Computed values

According to r²SCAN+rVV10, FrCeSe2 (R-3m) has a size of the spin moment per cerium atom with spin-orbit interaction included of 1.00 μB. At the r²SCAN level, CHfScSn (P6<sub>3</sub>mc) (remark: metallic, and in good metals electrons carry most of the heat) shows a B/G of 1.42, a v<sub>l</sub> of 5.34 km s⁻¹, a transverse acoustic velocity of 3.22 km s⁻¹, an average elastic wave velocity v<sub>m</sub> of 3.56 km s⁻¹, a θ<sub>D</sub> of 406 K and a theoretical minimum κ<sub>L</sub> of 0.96 W/mK. At the r²SCAN with HSE06 band edges level, the Mg<sub>2</sub>Cu/cadmium sulfide (10-10) metal-semiconductor junction (remark: this method failed its lab check) shows an n-type Schottky barrier height of -0.17 eV and a p-type Schottky barrier height of 2.33 eV. At the r²SCAN+rVV10 level, the cubic aluminum phosphide (100)/monoclinic aluminum niobate (001) interface shows a work of separation (WoS) of 0.876 J/m2, a minimum interfacial distance of 1.83 Å and an interface dipole of 1.85 eV. According to r²SCAN, Ba(BrO<sub>3</sub>)<sub>2</sub>·H<sub>2</sub>O (C2/c) has a B/G of 2.63, a v<sub>l</sub> of 3.66 km s⁻¹, a transverse acoustic velocity of 1.84 km s⁻¹, an average elastic wave velocity v<sub>m</sub> of 2.06 km s⁻¹, a θ<sub>D</sub> of 252 K and a theoretical minimum κ<sub>L</sub> of 0.69 W/mK. According to HSE, the (210) rock salt CaSe surface (Fm-3m) (top layer half a layer of CaSe, then CaSe, from the bulk band edges) has a surface ionization energy of 5.28 eV. At the r²SCAN level, the (001) Ag<sub>2</sub>F<sub>3</sub>O<sub>2</sub> surface (P-1) (top layer F, then Ag) shows a work function φ of 6.38 eV. At the OFR2 level, L12 AuCu<sub>3</sub> (Pm-3m) shows a calculated band-gap energy of 0.00 eV. Experiment gives it a band gap of 0 eV (a metal, no gap). According to r²SCAN, Ba<sub>3</sub>MgO<sub>9</sub>PbU (P4/nmm) has a calculated band-gap energy of 1.45 eV. At the r²SCAN level, CeLi<sub>2</sub>O<sub>4</sub>Rb<sub>2</sub> (C2/m) shows a B/G of 2.21, a v<sub>l</sub> of 4.56 km s⁻¹, a transverse acoustic velocity of 2.42 km s⁻¹, an average elastic wave velocity v<sub>m</sub> of 2.70 km s⁻¹, a θ<sub>D</sub> of 324 K and a theoretical minimum κ<sub>L</sub> of 0.85 W/mK. According to r²SCAN+rVV10 shifted to the HSE06 gap, F<sub>6</sub>PtSn (C2/m) has a refractive index at 589 nm at 46° to the c axis of 1.62, a RI at 589 nm (along b) of 1.65 and a principal refractive index at 589 nm (26° from a) of 1.68. According to r²SCAN+rVV10 with HSE06 band edges, P63/mmc CuScO2(10-10) on Pmc21 InGaN2(010) [wurtzite (10-10)] has a barrier height for holes going from CuScO<sub>2</sub> to InGaN<sub>2</sub> of 0.18 eV and a barrier height for electrons going from InGaN<sub>2</sub> to CuScO<sub>2</sub> of 2.24 eV. At the r²SCAN+rVV10 level, Cl<sub>6</sub>Ra<sub>2</sub>Sr (Immm) shows a m<sub>e</sub>*[010] of 0.38 mₑ, a m<sub>e</sub>* along c of 0.39 mₑ and an electron effective mass along a of 0.40 mₑ. At the r²SCAN level, rhombohedral EuFO shows a net magnetic moment μ of 0.00 μB/atom. At the r²SCAN+rVV10 level, amorphous Hf60Lu40 oxynitride with 50% N (remark: a learned potential made the glass) shows a c<sub>v</sub> (harmonic, 500 K) of 0.276 kJ/(kg K) and a c<sub>v</sub> (harmonic, 600 K) of 0.284 kJ/(kg K). At the r²SCAN level, NiCu4Zn15 (P4/mmm) shows a Drude plasma energy ħΩ_p of 7.95 eV, a root-mean-square Fermi velocity of 12.0 ×10⁵ m/s, a bulk resistivity × electron mean free path of 9.68 ×10⁻¹⁶ Ω m², a minimum plasma energy ħω_p of 7.74 eV, a largest intraband plasma frequency of 8.06 eV and a ρ<sub>0λ</sub> along the best axis of 9.39 ×10⁻¹⁶ Ω m². At the SCAN+rVV10 level, the (110) surface of CsRb4Br5 (I4/mmm) (13.9 Å film) shows an E<sub>vac</sub> − E<sub>CBM</sub> of 1.31 eV. At the r²SCAN level, Ca<sub>2</sub>GePd<sub>6</sub> (R-3m) shows an interband part of Im ε(ω) at a photon energy of 3 eV of 11 and an interband part of Im ε(ω) at a photon energy of 5 eV of 4.7. According to GGA-PBEsol, FeCo2Ni5 (Cmmm) has a volume of 10.5 Å3/atom. At the r²SCAN level, Au<sub>5</sub>RuZn<sub>6</sub> (Cmmm) shows a calculated band-gap energy of 0.00 eV. According to r²SCAN, the (10-1) Co<sub>2</sub>In<sub>4</sub>SnZr<sub>4</sub> surface (P2/m) (top layer In, then In) has a change in distance of the outermost In atoms from the slab midplane on relaxation of -0.03 Å. According to r²SCAN, Sr2Pd3ZnGe4 (P-4m2) has a Drude plasma energy ħΩ_p of 4.98 eV, a root-mean-square Fermi velocity of 6.45 ×10⁵ m/s, a bulk resistivity × electron mean free path of 13.4 ×10⁻¹⁶ Ω m², a minimum plasma energy ħω_p of 3.39 eV, a largest intraband plasma frequency of 5.60 eV and a ρ<sub>0λ</sub> along the best axis of 10.7 ×10⁻¹⁶ Ω m². According to r²SCAN, Co<sub>9</sub>HfNb<sub>2</sub> (R-3m) has an average Bader volume of Hf of 13.6 Å3, an average Bader volume of Nb of 14.3 Å3 and an average Bader volume of Co of 12.3 Å3. At the r²SCAN+DMFT at 600 K with no U on the anions and a fixed double counting, paramagnetic level, Ca<sub>2</sub>CuN<sub>2</sub>Ni (P4<sub>2</sub>/mnm) (double counting: fixed, bands: r2scan, kelvin: 600) shows a paramagnetic DMFT band gap of 0.0 eV, a largest long-time local moment (z component, paramagnetic DMFT) of 0.38 μB and a maximum instantaneous local moment along a single axis (DMFT) of 1.02 μB.